Simulation summary

- hexagonal perovskite Ba5Ta4O15, Ti_{Ta} center, Wyckoff 2d, x = 1/3, y = 2/3, z = 0.9: HSE06 charge-state transition level (2-/-) referenced to the VBM 3.82 eV, charge-state transition level (2-/-) under the CBM 0.71 eV
- RuIr3O8(101) surface [#71], terminated by a half layer of Ru over O: r2SCAN mean tensile surface stress (τ_11 + τ_22)/2 0.0 N/m
- BaRu2Ga5 [Immm], +1% biaxial strain in the (001) plane: r2SCAN density of electronic states g(E) within roughly 0.2 eV on either side of the Fermi level 0.449 states/eV per atom
- Y2HfS5 [#62]: r2SCAN hull distance 12 meV/atom, energy of cohesion 5.84 eV per atom, D_calc 5.29 g/cm3, energy of formation including the spin-orbit interaction -2.168 eV per atom
- zinc hexafluoroarsenate [#2]: r2SCAN+rVV10 RMS atomic displacement (Zn, a axis, 298 K) 0.113 Å, b-axis RMS displacement of Zn at 298 K 0.101 Å, rms vibrational amplitude of zinc in the c direction at 298 K 0.122 Å, RMS atomic displacement (As, a axis, 298 K) 0.108 Å, b-axis RMS displacement of As at 298 K 0.096 Å, rms vibrational amplitude of arsenic in the c direction at 298 K 0.109 Å
- BiNiPtO6 [#102]: r2SCAN+U average net Bader charge per Bi atom 2.56 e, average net Bader charge per Ni atom 1.44 e, average net Bader charge per Pt atom 1.89 e, average net Bader charge per O atom -0.98 e
- PtIn5 [#11]: r2SCAN calculated band-gap energy 0.00 eV
- Mg7Zn2 [#164]: r2SCAN ⟨V_Bader⟩(Zn) 42.4 Å^3
- LiIr2Sn2 [#59]: MACE-MPA-0 (machine-learned potential) formation energy -0.26 eV per atom
- Cu3Zn2 [#166]: r2SCAN ε′(633 nm) -15, imaginary relative permittivity (2nk) at 633 nm 6.8
- NdScO3 [Pnma], at 600 K: r2SCAN phononic part of the thermal conductivity for heat flow along the crystallographic a axis 2.6 W/mK, lattice thermal conductivity along the b axis 2.6 W/mK, phonon thermal conductivity parallel to c 2.9 W/mK
- LaPd2ZnAl [#129]: r2SCAN atomic volume 19.6 A^3/atom
- Ta3N5 [Cmcm], La on Ta's site, site 8f at 0 0.13 0.56: r2SCAN with HSE06 band edges charge-state transition level (0/4+) referenced to the VBM 0.69 eV, charge-state transition level (0/4+) under the CBM 1.55 eV, charge-state transition level (2-/0) referenced to the VBM 1.33 eV, charge-state transition level (2-/0) under the CBM 0.90 eV
- BaEuAu2 [#31]: r2SCAN Ba 5p orbital occupancy per atom 6.0, E_F-referenced center of mass of the occupied Ba 5p partial DOS -14.21 eV, Eu 5d orbital occupancy per atom 1.7, E_F-referenced center of mass of the occupied Eu 5d partial DOS -2.70 eV, Eu 4f orbital occupancy per atom 6.9, E_F-referenced center of mass of the occupied Eu 4f partial DOS -0.41 eV
- La3Ni3Ge2(001) surface [#63], 7.9 Å thick film: HISS (remark: doubtful: it includes the strain energy of another functional's geometry) surface energy γ 1.06 J/m^2
- Si3Ge2C [#36]: PET-MAD-S 1.6 (machine-learned potential) bulk modulus B 110 GPa
- 2H-molybdenum(IV) sulfide, Co_{Mo} center: DD-RSH-CAM zero-phonon energy for hole capture at a centre of charge -2 0.95 eV, Franck-Condon shift d_FC for capture of a hole by a center of charge -2 0.03 eV, luminescence peak if a centre of charge -2 captures a hole radiatively 0.92 eV, luminescence band width at room temperature for capture of a hole by the defect with charge -2 0.10 eV
- Ca3AsN (110) (Pnma)/GaGeTe (0001) (R-3m): r2SCAN+rVV10 ideal work of separation (W_sep) 0.395 J/m^2, shortest nearest-neighbor distance across the interface 3.25 Å, interface dipole potential step ΔV -1.39 eV
- Fe3CoAl4 [P4/mmm]: r2SCAN D_calc 5.66 g/cm3, E_compound − E_competing phases 15 meV/atom, energy of cohesion 4.44 eV per atom, density of states at the Fermi energy 0.23 per eV per atom
- K4NpO5 [#2]: r2SCAN+U average net Bader charge per K atom 0.83 e, average net Bader charge per Np atom 2.74 e, average net Bader charge per O atom -1.21 e
- HgIn2HfBr6 [P1]: r2SCAN+rVV10 atomic volume 31.3 A^3/atom
- MgCd2Te3 [#9]: r2SCAN+rVV10 valence-band separation E_v1 − E_v2 0.00 eV
- Sc8CAs3S3 [#166]: r2SCAN (remark: metallic, and in good metals electrons carry most of the heat) bulk modulus divided by modulus of rigidity 1.43, longitudinal wave velocity 6.57 km s⁻¹, speed of sound (transverse waves) 3.95 km s⁻¹, average elastic wave velocity v_m 4.37 km s⁻¹, Debye temp. 484 K, minimum lattice thermal conductivity κ_min 1.1 W/mK
- Ta2MoIr [#123]: r2SCAN Im ε_inter at ħω = 3 eV 21, Im ε_inter at ħω = 5 eV 13